Calculated properties

Formula & Space group & Case & Method & Remark & Activation barrier Ea for CH4(ads) dissociation calculated with the r2SCAN functional [eV] & Kinetic barrier to dissociative adsorption of CH4 gas with the r2SCAN meta-GGA [eV] & Transition-state (TS) energy for CH4 splitting at the r2SCAN level [eV] \\
\hline
SmNi4Sn2 & I4/mcm & (100) surface plane & DFT (r2SCAN) & on (100), C next to Sm, H to Ni and Sm & 0.88 & 0.662 & 0.66 \\